Computed values

| Formula | Symmetry | Case | Functional | net magnetization [Bohr magnetons per atom] |
|---|---|---|---|---|
| CdBe2S3 | Fdd2 | - | r2SCAN+rVV10 | 0.00 |
| Mg2CdZn2S5 | I-4m2 | - | r2SCAN | 0.00 |
| CoAlGe | P4/nmm | (100) surface, 9.7 Å film | SOGGA | 0.00 |
| Hf2NbAl | #63 | - | r2SCAN | 0.00 |